r²SCAN predicts that SnGeF6 in R-3 has a unit-cell volume (hexagonal axes) of 370.3 Å³ and a number of formula units Z of 3. LDA predicts that titanium ditelluride in P6₃mc, hexagonal has a unit-cell volume (Z = 2) of 150.9 Å³ and a volume per atom of 25.16 Å³. r²SCAN+rVV10 gives Y₆SbTe₂Se₃ in C2/m, monoclinic a unit-cell volume (Z = 2) of 631.9 Å³. PET-MAD-S 1.6 (machine-learned potential) predicts that Ca₂HfZrSbP₃ in Pm, monoclinic has a unit-cell volume (8 atoms) of 181.8 Å³. HSE06 gives Cs₄BeSb₂ in R-3m, rhombohedral a unit-cell volume (hexagonal axes) of 1071 Å³ and a number of atoms in the cell of 21. r²SCAN gives MgZn₂O₃ in Imm2, orthorhombic a unit-cell volume of 141.6 Å³ and a number of atoms in the cell of 12. r²SCAN+D3(BJ) gives AlSeI in C2/m, monoclinic a unit-cell volume of 387.9 Å³ and a number of atoms in the cell of 12. PET-MAD-S 1.6 (machine-learned potential) gives LaAgTe in P4/nmm a unit-cell volume (Z = 2) of 180.4 Å³.